Task: estimate the DFT (r2SCAN) result for Ca2S4SeZn3 (space group I-4m2).
Answer: density 3.322 g/cc, mean nearest-neighbour distance 2.475 Å, unit cell dimension a 4.032 Å, unit cell dimension c 29.74 Å and average distance from the Ca site to its 4 nearest neighbors 2.728 Å

Task: estimate the DFT (r2SCAN) result for SiY3 (space group Pnma).
Answer: shear modulus G 37 GPa and modulus of elasticity 91 GPa

Task: estimate the DFT (r2SCAN) result for Nb3Ni3Rh2 (space group Pmmm).
Answer: 4d-projected electron count per Nb site in the occupied bands 4.2, band center ε_4d − E_F of occupied Nb states -2.83 eV, 3d-projected electron count per Ni site in the occupied bands 8.8, band center ε_3d − E_F of occupied Ni states -2.17 eV, 4d-projected electron count per Rh site in the occupied bands 8.3 and band center ε_4d − E_F of occupied Rh states -3.33 eV

Task: estimate the DFT (r2SCAN) result for RbClF (space group I4/mmm).
Answer: frequency of the lowest Γ-point optical mode (negative values denote imaginary frequencies) 43.95 cm⁻¹